DFT results

Task: estimate the PBE result for Li2LaIn (Fm-3m, cubic).
Answer: unit cell volume (16 atoms) 362.3 Å³